Calculated properties

compound	symmetry	system	functional	remark	result
stannite Ag2CdGeSe4	I-42m	-	r2SCAN+rVV10	-	bulk modulus 55 GPa
CoPtNi2Al2	P4mm	-	HSE12s	-	computed band gap 0.00 eV
Zn4P6N12Se	I-43m	-	r2SCAN meta-GGA	signs depend on the cell's orientation	electrons' part of the Pockels coefficient (r41) -0.66 pm/V
Y3Pd12Ga	P4/mmm	-	r2SCAN meta-GGA	-	interband ε2 (0.5 eV) 48; interband ε2 (0.75 eV) 34; interband ε2 (1 eV) 20; interband ε2 (1.25 eV) 12; interband ε2 (1.5 eV) 13; interband ε2 (2 eV) 21
ordered Ga1.5Al0.5PBi	P3m1	-	PET-MAD-S 1.6 (machine-learned potential)	-	shear modulus (Hill average) 30.83 GPa; Young's modulus (Hill average) 77.99 GPa; elastic constant C11 96.55 GPa; elastic constant C12 38.62 GPa; elastic constant C13 26.45 GPa; elastic constant C33 122.4 GPa
BaCdCu2Hg	F222	-	DFT-LDA	-	density of states within about 0.4 eV of the Fermi level 0.503 states/eV per atom
ScSbS3	P21/m	negative charge carriers (e⁻)	r2SCAN+SOC	The undoped crystal's own electrons and holes change the coefficient by 10 μV/K or more up to 10¹⁸ per cm³ at 900 K, and the second set's often at heavier doping and lower temperature too. Those values hang on the gap, and on giving electrons and holes the same relaxation time. r2SCAN usually makes a gap too narrow. HSE06 gives these bands a gap of 1.31 eV	Seebeck coefficient at 900 K (doping 1e+18 per cm³) -424 μV/K; Seebeck coefficient at 900 K (doping 1e+19 per cm³) -443 μV/K; Seebeck coefficient at 900 K (doping 1e+20 per cm³) -251 μV/K; Seebeck coefficient at 900 K (doping 1e+21 per cm³) -81 μV/K
Au3TaSeTe3	R3m	-	r2SCAN meta-GGA	-	computed band gap 1.09 eV
beta-manganese monoboride	-	(100) biaxial strain, ε = +1%	DFT (PBEsol)	without LO-TO splitting	highest zone-center phonon frequency 757 cm-1
HfZrO4	Pc	interstitial O, an ordered alloy	r2SCAN meta-GGA	the host may rearrange around O_i(+2)	metastable transition level above valence band (+2/+1) 0.10 eV
IrGe2	C2/m	-	r2SCAN meta-GGA	-	unscreened plasma energy of free electrons 3.96 eV; least unscreened plasma energy over polarisations 2.87 eV; lowest plasmon 20.25 eV; sunlight absorbed by an opaque piece 52 %; daylight through a 10 nm film 24 %; width of hyperbolic range 0.14 eV
Au3GaBi2	I4/mmm	lattice parameters set to Au3SnBi2 values	DFT (PBEsol)	doubtful	density of states within about 0.2 eV of the Fermi level 0.440 states/eV per atom
SnAs2	Pbam	-	r2SCAN+rVV10	-	density 5.49 g/cm³; energy above competing phases 18 meV/atom; cohesive energy 3.25 eV/atom
ZrPdZn	P-62m	-	r2SCAN meta-GGA	-	field gradient Vzz (Zr) -2.74 ×10²¹ V/m²; field gradient's asymmetry (Zr) 0.28; quadrupole coupling size (Zr) 11.7 MHz; highest NQR line (Zr) 3.45 MHz; field gradient Vzz (Zn) -1.24 ×10²¹ V/m²; field gradient's asymmetry (Zn) 0.99
K4TlPu3O12	I4/m	-	r2SCAN+U	-	field gradient Vzz (K) 2.20 ×10²¹ V/m²; field gradient's asymmetry (K) 0.55; quadrupole coupling size (K) 3.21 MHz; highest NQR line (K) 1.68 MHz; field gradient Vzz (Tl) -2.78 ×10²¹ V/m²; field gradient's asymmetry (Tl) 0.00
CsRbTeF6	P3	+1% biaxial strain in (0001), no Poisson relaxation	SevenNet-l3i5 (machine-learned potential)	-	energy relative to the unstrained cell 0.593 meV/atom; mean in-plane stress, positive in tension 0.456 GPa
ordered Ba0.25Sr0.75AgSb	C2/m	-	DFT (PBEsol)	without LO-TO splitting	highest zone-center phonon frequency 169 cm-1
SbB4N5	I-4	-	SevenNet-l3i5 (machine-learned potential)	without LO-TO splitting	highest zone-center phonon frequency 938 cm-1
Tm4O4(BO3)Cl	P21/c	zirconium at the thulium position (ZrTm), crystallographic site 4e, x/a = 0.07, y/b = 0.62, z/c = 0.41	r2SCAN with HSE06 band edges	4f levels left out	transition level above valence band (+1/0) 5.24 eV; transition level below conduction band (+1/0) 1.29 eV; transition level above valence band (0/-1) 5.69 eV; transition level below conduction band (0/-1) 0.84 eV; transition level above valence band (-1/-2) 6.01 eV; transition level below conduction band (-1/-2) 0.52 eV
La2NiIrO6	P21/c	-	r2SCAN+U	-	mean Bader basin volume (La) 17.3 Å³; mean Bader basin volume (Ni) 8.5 Å³; mean Bader basin volume (Ir) 11.9 Å³; mean Bader basin volume (O) 11.6 Å³
U2Ni2In	P4/mbm	-	r2SCAN meta-GGA	-	mean Bader basin volume (U) 21.3 Å³; mean Bader basin volume (Ni) 16.5 Å³; mean Bader basin volume (In) 22.9 Å³
SbO2F	Cc	at 300 K	r2SCAN meta-GGA	-	lattice thermal conductivity within one 100 nm grain (a) 8.9 W/(m K); lattice thermal conductivity within one 100 nm grain (b) 6.4 W/(m K); lattice thermal conductivity within one 100 nm grain (c) 7.5 W/(m K)
CuAg3Zn4	P4/mmm	-	r2SCAN meta-GGA	-	electrons per atom (filled shells, Cu 3d) 9.8; band centre from the Fermi level (filled shells, Cu 3d) -3.45 eV; electrons per atom (filled shells, Ag 4d) 9.9; band centre from the Fermi level (filled shells, Ag 4d) -5.41 eV; electrons per atom (filled shells, Zn 3d) 10; band centre from the Fermi level (filled shells, Zn 3d) -7.82 eV
RbNa2BO3	Pmmn	missing sodium atom (VNa)	r2SCAN with HSE06 band edges	further charges may be stable	transition level above valence band (0/-1) 1.40 eV; transition level below conduction band (0/-1) 3.45 eV
Ba2AgScO4	P4/mmm	-	r2SCAN meta-GGA	-	bulk over shear modulus 2.55; longitudinal sound speed 4.94 km/s; transverse sound speed 2.51 km/s; mean sound speed 2.81 km/s; Debye temperature 320 K; minimum lattice thermal conductivity 0.81 W/(m K)
YPdSi	Pmmn	(001) surface, ending in Pd over Si and Y	r2SCAN meta-GGA	-	surface energy 1.73 J/m2
SrLa3In4	P4/mmm	-	r2SCAN meta-GGA	-	shear modulus 22.4 GPa; Young's modulus 57.8 GPa; Poisson ratio 0.29; density 6.35 g/cm³; hydrostatic bulk modulus 46.1 GPa; universal anisotropy index 2.5
anti-Ruddlesden–Popper Ca4Bi2O	-	negative charge carriers (e⁻)	HSE06+SOC	-	Seebeck coefficient at 600 K (doping 1e+18 per cm³) -434 μV/K; Seebeck coefficient at 600 K (doping 1e+19 per cm³) -244 μV/K; Seebeck coefficient at 600 K (doping 1e+20 per cm³) -105 μV/K
YIrZn4	F-43m	neutral Ir-on-Y antisite, 24-atom cell, from the pure elements	r2SCAN+rVV10	doubtful	formation energy 3.84 eV
CrMoAs2	Pmc21	(110) surface, 8.7 Å thin film	r2SCAN meta-GGA	doubtful	net magnetic moment 0.49 μB/atom
LaYO2Te	I4mm	absolute temperature 300 K	r2SCAN meta-GGA	-	frequency below which heat is carried in 100 nm grains (50%) 85 cm-1; frequency below which heat is carried in 100 nm grains (90%) 387 cm-1
HoTeI	Pmmn	-	r2SCAN+rVV10	-	mean Bader basin volume (Ho) 17.0 Å³; mean Bader basin volume (Te) 45.0 Å³; mean Bader basin volume (I) 49.5 Å³